Calculated properties

r2SCAN meta-GGA run on NaCdAs (#62), Sn dopant on an As site, 12.5% Sn finished: average distance from the dopant site to its 9 nearest neighbors = 3.066 Å, ΔV_atom/V_atom = 2.226 %